First-principles data

InMg<sub>3</sub>Pt in C2/m, monoclinic by r²SCAN => bare plasma frequency ω<sub>pl</sub> 4.88 eV, root mean square (RMS) electron velocity on the Fermi surface 8.85 ×10⁵ m/s, ρ<sub>0</sub> × λ 19.2 ×10⁻¹⁶ Ω m², lowest plasma frequency ω<sub>p</sub> 4.13 eV, highest plasma frequency ω<sub>p</sub> in any direction 5.30 eV, resistivity–mean free path product along the best axis 15.4 ×10⁻¹⁶ Ω m²